Computed values

Within DFT (r2SCAN), cubic MgNiIrIn (F4̄3m, No. 216) is found to have a fractional change in magnetic moment per fractional change in volume of 4.38 and a modulus of hydrostatic compression of 143 GPa. rhombohedral Zr₃Cu₂Zn₇ (R3̄m, No. 166) was studied in DFT (r2SCAN), where its fractional change in magnetic moment per fractional change in volume equals 0.36 and its modulus of hydrostatic compression equals 121 GPa. tetragonal Rh₄PdPt₄ (I4/mmm, No. 139) was studied in DFT (r2SCAN), where its fractional change in magnetic moment per fractional change in volume equals 5.72 and its modulus of hydrostatic compression equals 227 GPa. Within DFT (r2SCAN), tetragonal LaCoCuP₂ (I4̄m2, No. 119) is found to have a fractional change in magnetic moment per fractional change in volume of 1.09 and a modulus of hydrostatic compression of 102 GPa. rhombohedral La₂MnIr₃ (R3̄m, No. 166) was studied in DFT (r2SCAN), where its fractional change in magnetic moment per fractional change in volume equals 0.75 and its modulus of hydrostatic compression equals 143 GPa. tetragonal LaRhPtAs₂ (P4/nmm, No. 129) was studied in DFT (r2SCAN), where its fractional change in magnetic moment per fractional change in volume equals 1.76 and its modulus of hydrostatic compression equals 138 GPa. η-Mn₃N₂ was studied in DFT (r2SCAN), where its fractional change in magnetic moment per fractional change in volume equals 0.65 and its modulus of hydrostatic compression equals 147 GPa. tetragonal Ni₉PdPt₂ (P4/mmm, No. 123) was studied in DFT (r2SCAN), where its fractional change in magnetic moment per fractional change in volume equals 0.69 and its modulus of hydrostatic compression equals 217 GPa. tetragonal VPd₅Zn (P4/mmm, No. 123) was studied in DFT (r2SCAN), where its fractional change in magnetic moment per fractional change in volume equals 2.61 and its modulus of hydrostatic compression equals 150 GPa. orthorhombic Hf₄TiRh₃ (Pmmm, No. 47) was studied in DFT (r2SCAN), where its fractional change in magnetic moment per fractional change in volume equals 1.20 and its modulus of hydrostatic compression equals 162 GPa. Within DFT (r2SCAN), tetragonal Fe₅Ir (P4/mmm, No. 123) is found to have a fractional change in magnetic moment per fractional change in volume of 0.52 and a modulus of hydrostatic compression of 198 GPa. tetragonal VMnRh₄Ga₂ (P4/mmm, No. 123) was studied in DFT (r2SCAN), where its fractional change in magnetic moment per fractional change in volume equals 0.31 and its modulus of hydrostatic compression equals 209 GPa.